{"compound": "HfZrNiS4", "space_group": "Cm", "method": "HSE06", "unit cell volume (14 atoms) [Å³]": 268.2}
{"compound": "ordered Sr₁.₅Ca₀.₅Ga", "space_group": "No. 71", "method": "r2SCAN", "unit cell volume [Å³]": 431.2, "number of atoms in the cell": 12}
{"compound": "HgZn3S3Te", "space_group": "R3m", "method": "Stillinger-Weber (force field)", "unit cell volume (hexagonal axes) [Å³]": 551.3, "number of formula units Z": 3}
{"compound": "ScCr₂Ge₂", "space_group": "No. 139", "method": "r2SCAN", "unit cell volume [Å³]": 168.3, "number of atoms in the cell": 10, "volume per atom [Å³]": 16.83}
{"compound": "In2SbAs", "space_group": "P-4m2", "method": "LAK", "unit cell volume (4 atoms) [Å³]": 134.9}
{"compound": "TeSe", "space_group": "No. 123", "method": "PBE+D4", "unit cell volume (Z = 1) [Å³]": 53.80, "volume per atom [Å³]": 26.90}
{"compound": "ordered Hf₀.₅Ti₀.₅WO₄", "space_group": "No. 65", "method": "PBEsol", "unit cell volume [Å³]": 270.4, "number of atoms in the cell": 24, "volume per atom [Å³]": 11.27}
{"compound": "RbBi₂F₇", "space_group": "No. 12", "method": "r2SCAN", "unit cell volume (Z = 2) [Å³]": 373.0}